First-principles data

We ran DFT-r2SCAN on tetragonal TiPd₂Al₃ (P4/mmm, no. 123) and found that its elastic tensor component C11 is 206 GPa, its elastic tensor component C12 is 116 GPa, its elastic tensor component C13 is 130 GPa, its elastic tensor component C33 is 179 GPa, its elastic tensor component C44 is 105 GPa and its elastic tensor component C66 is 88.8 GPa.

We ran DFT-r2SCAN on K2Li2PdO4 (C2/m) and found that its V/N is 11.9 Å³ per atom.

We ran r2SCAN+rVV10 with HSE06 band edges on an antimony vacancy defect in rhombohedral BiSbTe₃ (R3m, no. 160) (in the growth that favours it most) (remark: further charges may be stable) and found that its ΔE_f(q = +3) with the Fermi energy at the VBM is 1.02 eV, its ΔE_f(q = +2) with the Fermi energy at the VBM is 1.06 eV, its ΔE_f(q = +1) with the Fermi energy at the VBM is 0.97 eV and its ΔE_f(q = -3) with the Fermi energy at the VBM is 1.09 eV.

We ran DFT-r2SCAN on orthorhombic PdAu₆In (Amm2, no. 38) and found that its D(E_F) is 0.33 per eV per atom.

When monoclinic Ca₈Mg₂Ag (C2/m, no. 12) is calculated with DFT-r2SCAN, the main component V_zz of the EFG tensor at Mg is -0.56 ×10²¹ V/m², the Mg quadrupolar asymmetry parameter η_Q is 0.28, the Mg quadrupolar coupling constant C_Q (absolute value) is 2.68 MHz, the Mg NQR frequency ν_NQR (highest line) is 0.792 MHz, the main component V_zz of the EFG tensor at Ag is 5.03 ×10²¹ V/m² and the Ag quadrupolar asymmetry parameter η_Q is 0.69.

When a barium vacancy defect in orthorhombic Ba₃Ti₂O₇ (Fmm2, no. 42) (site 8c at 0 0.18 0.0, in the growth that favours it most) is calculated with r2SCAN with HSE06 band edges (remark: further charges may be stable), the defect formation enthalpy with the Fermi energy at midgap is 1.33 eV.

When CsBiSSe (R3m) is calculated with DFT-HSE06, the calculated minimum vertical band gap is 2.228 eV and the hole effective mass m_h* harmonically averaged over directions is 0.750 m_0.

We ran DFT-HSE06 on orthorhombic CuPt (Pmma, no. 51) and found that its calculated E_gap is 0.00 eV.

We ran DFT-HSE06 on MgZn3Se4 (P-43m) and found that its calculated E_gap is 2.58 eV.

We ran r2SCAN+rVV10 on tetragonal Cu₂MgGeTe₄ (I4̄2m, no. 121) and found that its hydrostatic pressure coefficient of the energy gap is 21.5 meV/GPa, its calculated hydrostatic deformation potential of the gap (dE_g/dlnV) is -1.13 eV, its calculated hydrostatic deformation potential of the lowest direct gap (dE/d ln V) is -2.74 eV and its bulk modulus is 52.7 GPa.

We ran r2SCAN+U on the (101̄4) surface plane of O3-KCrO₂ (top layer O, then KCr, from the bulk band edges) and found that its E_vac − E_CBM is -0.24 eV.

When electron transport in trigonal Ba₂SrO₃ (P3̄m1, no. 164) is calculated with HSE06+SOC, the maximum power factor divided by relaxation time at room temperature is 11 ×10¹⁰ W/(m K² s), the maximum power factor divided by relaxation time at 600 K is 30 ×10¹⁰ W/(m K² s) and the maximum power factor divided by relaxation time at 900 K is 52 ×10¹⁰ W/(m K² s).